Calculated properties

BEEF-vdW gives tetragonal ordered Ba₀.₅Sr₀.₅GaAl (P4mm) a conventional cell volume of 162.0 Å³ and a number of atoms in the cell of 6.
r2SCAN+rVV10 predicts that orthorhombic VOBr (Pmmn) has a unit-cell volume of 107.3 Å³ and a number of atoms in the cell of 6.
PET-OMat-S (machine-learned potential) predicts that chalcopyrite CuAlSe₂ has a conventional cell volume of 354.6 Å³ and a number of formula units Z of 4.
r2SCAN+U+rVV10 gives MnAl2I2Br6 (C2/m) a unit cell volume (22 atoms) of 743.6 Å³ and a volume per atom of 33.80 Å³.
MACE-MPA-0 (machine-learned potential) gives rhombohedral HAlO₂ (R3m) a cell volume V (hexagonal axes, Z = 3) of 96.35 Å³.
r2SCAN meta-GGA gives tetragonal YNiSi (yttrium nickel silicide) (P4/nmm) a unit cell volume of 106.1 Å³ and a number of atoms in the cell of 6.
GGA-PBEsol predicts that hexagonal La₂NiCuGe₂ (lanthanum nickel copper germanide) (P6̄m2) has a cell volume V (6 atoms) of 125.8 Å³.
HSE06 hybrid DFT predicts that tetragonal Ti-Ga compound Ti₃Ga₂ (P4/mbm) has a unit cell volume (Z = 2) of 161.7 Å³.